According to r²SCAN, Y2Mn2Ga2C in C2/m (remark: other calculations of this phase find no net moment) has a total magnetic moment of 6.38 μB/formula unit.
According to vdW-DF-C09, LiFeC2O6 in R-3, #148 (remark: not the ground state) has a net moment of 5.0 μB/formula unit.
According to r²SCAN, Sr7Mn4GeSb4O24 in P1, #1 has a net magnetic moment of 16.0 μB per formula unit.
According to r2SCAN+rVV10, bismuth hafnium oxide (Bi12HfO20) in I23, #197 has a net magnetic moment of 0.00 μB/formula unit.
At the PBE+U level, TlFeSiO4 in P213 shows a magnetic moment per formula unit of 0.00 μB.
At the r²SCAN level, the Ti-Ni-In compound TiNi6In in P4/mmm, #123 shows a net moment per formula unit of 0.6 μB.
According to PBEsol+SOC, CuS2C2O6H6 in P-1, #2 (remark: another spin order may be lower) has a magnetic moment of 1.00 μB/formula unit.
At the HSEsol level, Pb7PdAl16Se16S16 in C2 shows a net moment per formula unit of 0.00 μB.
According to r²SCAN, rubidium thallium palladium chloride (Rb2TlPdCl5) in P4/nmm, #129 has a magnetic moment per formula unit of 0.00 μB.
According to r²SCAN, Fe3Rh4In in I4/mmm has a total magnetic moment per formula unit of 13.46 μB.
According to HSE, Zn2V3O8 in P43212 (remark: the magnetic order is undecided) has a total spin moment of 3.00 μB per formula unit.
At the OFR2 level, the Mn-Co compound Mn3Co2 in R-3m, #166 shows a total spin moment of 0.00 μB/formula unit.
At the r²SCAN level, Th2HfTaSb2 in P-4m2 shows a net moment per formula unit of 0.00 μB.
At the r²SCAN level, strontium yttrium silicide (Sr3Y2Si3) in Pc, #7 (remark: the magnetic order is undecided) shows a magnetic moment of 0.6 μB/formula unit.
At the HSE06+D3 level, (CH3NH3)2HgBr4 in Cmce, #64 shows a total magnetic moment of 0.00 μB per formula unit.
According to r2SCAN+rVV10, MgCd2Te2S in Cmc2_1, #36 has a total magnetization per formula unit of 0.00 μ_B.